First-principles data

MgTi2O5(001) covered by In2Se3(10-10) was studied in r²SCAN+rVV10 with HSE06 band edges, where its valence offset (film less substrate) equals 1.71 eV and its conduction offset (film less substrate) equals -0.87 eV.
Ac2O3(0001) covered by Ge2Sb2Te5(0001) was studied in r²SCAN+rVV10 with HSE06 band edges, where its valence offset (film less substrate) equals 1.44 eV and its conduction offset (film less substrate) equals -3.10 eV.
Within r²SCAN+rVV10 with HSE06 band edges, B4C(010) covered by BaAgSb(10-12) is found to have a valence offset (film less substrate) of 1.71 eV and a conduction offset (film less substrate) of -1.72 eV.
Within r²SCAN+rVV10 with HSE06 band edges, SrHCl(001) covered by TeO2(101) is found to have a valence offset (film less substrate) of -0.479 eV and a conduction offset (film less substrate) of -1.39 eV.
Within r²SCAN+rVV10 with HSE06 band edges, B(10-11) covered by MgBr2(0001) is found to have a valence offset (film less substrate) of -2.96 eV and a conduction offset (film less substrate) of 0.445 eV.
Within r²SCAN+rVV10 with HSE06 band edges, MgS(100) covered by V2O5(001) is found to have a valence offset (film less substrate) of -2.17 eV and a conduction offset (film less substrate) of -3.17 eV.
Within r²SCAN+rVV10 with HSE06 band edges, Ge(110) covered by TiCoSb(110), fit 3 is found to have a valence offset (film less substrate) of -0.621 eV and a conduction offset (film less substrate) of 0.108 eV.
Within r²SCAN+rVV10 with HSE06 band edges, SnO(001) covered by NaLuS2(10-14) is found to have a valence offset (film less substrate) of -1.19 eV and a conduction offset (film less substrate) of 1.82 eV.
Within r²SCAN+rVV10 with HSE06 band edges, Fm-3m Li2Te(110) on F-43m ZnS(110) is found to have a valence offset (film less substrate) of 0.762 eV and a conduction offset (film less substrate) of 0.278 eV.
Within r²SCAN+rVV10 with HSE06 band edges, InAs(110) covered by MgO(100) is found to have a valence offset (film less substrate) of -1.42 eV and a conduction offset (film less substrate) of 4.98 eV.
NdOBr(001) covered by NaCl(100) was studied in r²SCAN+rVV10 with HSE06 band edges (remark: 4f levels left out), where its valence offset (film less substrate) equals -0.161 eV and its conduction offset (film less substrate) equals 1.03 eV.
Within r²SCAN+rVV10 with dielectric-dependent hybrid r²SCAN band edges, AlAs(100) covered by MgSiAs2(001), fit 2 (remark: not checked against measurements) is found to have a valence offset (film less substrate) of 0.27 eV and a conduction offset (film less substrate) of 0.01 eV.
R-3m KBiS2(10-14) on Fd-3m Ge(110) was studied in r²SCAN+rVV10 with HSE06 band edges, where its valence offset (film less substrate) equals -1.24 eV.
SrTiO3(110) covered by SrSnO3(001), fit 2 was studied in r²SCAN+rVV10 with HSE06 band edges, where its valence offset (film less substrate) equals -0.334 eV and its conduction offset (film less substrate) equals -0.0957 eV.
Within r²SCAN+rVV10 with HSE06 band edges, ZrCoBi(110) covered by AlSb(110), fit 2 is found to have a valence offset (film less substrate) of 0.0840 eV and a conduction offset (film less substrate) of 0.343 eV.
Within r²SCAN+rVV10 with HSE06 band edges, Ca5P3O12F(0001) covered by SiC2N4(111) is found to have a valence offset (film less substrate) of 0.57 eV and a conduction offset (film less substrate) of -1.41 eV.
Within r²SCAN+rVV10 with HSE06 band edges, LaYO3(110) covered by As2Te3(100) is found to have a valence offset (film less substrate) of 1.69 eV and a conduction offset (film less substrate) of -4.01 eV.
FeP2(101) covered by SrHfO3(010) was studied in r²SCAN+rVV10 with HSE06 band edges, where its valence offset (film less substrate) equals -2.58 eV and its conduction offset (film less substrate) equals 1.55 eV.